{"compound": "ZrVB4", "space_group": "P6/mmm", "method": "r²SCAN", "volume [Å³/atom]": 9.0}
{"compound": "Ag2Mn3V3O12", "space_group": "C2/c", "method": "HSE", "theoretical band gap [eV]": 1.20}
{"compound": "Au2In2Bi", "space_group": "Cmc2_1", "method": "r²SCAN", "field gradient Vzz (Bi) [×10²¹ V/m²]": 16.9, "field gradient's asymmetry (Bi)": 0.54, "quadrupole coupling size (Bi) [MHz]": 173, "highest NQR line (Bi) [MHz]": 28.1}
{"compound": "NbRhPdCu", "space_group": "I-4m2", "method": "r²SCAN", "electrons per atom (filled shells, Cu 3d)": 9.7, "band centre from the Fermi level (filled shells, Cu 3d) [eV]": -2.95}
{"compound": "Mg2CdZn2Se5", "space_group": "Imm2", "method": "r2SCAN and r2SCAN+rVV10", "remark": "signs depend on the cell's orientation", "Pockels coefficient (r13) [pm/V]": 2.19, "Pockels coefficient (r51) [pm/V]": 2.13, "Pockels coefficient (r23) [pm/V]": -1.73, "Pockels coefficient (r42) [pm/V]": -1.73, "Pockels coefficient (r33) [pm/V]": 0.11}
{"compound": "AlGe2Sb", "space_group": "I-42d", "method": "GGA-PBEsol", "lowest optical phonon at the zone centre (negative if imaginary) [cm⁻¹]": 56.63}
{"compound": "CrNiRuRh", "space_group": "Pmmm", "method": "r²SCAN", "quadrupole coupling size (Ni) [MHz]": 8.06, "highest NQR line (Ni) [MHz]": 4.03, "field gradient Vzz (Ru) [×10²¹ V/m²]": -3.26, "field gradient's asymmetry (Ru)": 0.97, "quadrupole coupling size (Ru) [MHz]": 36.3, "highest NQR line (Ru) [MHz]": 9.65}
{"compound": "Ca2YZn", "space_group": "P4mm", "method": "r²SCAN", "states at the Fermi level per eV per atom of its element (Ca 3d)": 0.45, "states at the Fermi level per eV per atom of its element (Y 4d)": 0.86, "states at the Fermi level per eV per atom of its element (Zn 3d)": 0.010}
{"compound": "Zr7Te", "space_group": "Fm-3m", "system": "Cl atom occupying a Te lattice site, 1/4 substitution", "method": "HSE", "density of states within about 0.4 eV of the Fermi level [states/eV per atom]": 0.935}
{"compound": "La2AuIn8", "space_group": "P4/mmm", "method": "r²SCAN", "formation energy [eV/atom]": -0.50}
{"compound": "Cs2NaVTe4", "space_group": "Fddd", "method": "r2SCAN+rVV10", "volume [Å³/atom]": 42.2}
{"compound": "PbSi2CGe2", "space_group": "P3m1", "system": "+3% biaxial strain in the (11-20) plane, other dimensions held", "method": "GGA-PBEsol", "density of states within about 0.2 eV of the Fermi level [states/eV per atom]": 0.092, "energy relative to the unstrained cell [meV/atom]": 20.78, "mean in-plane stress, positive in tension [GPa]": 5.050}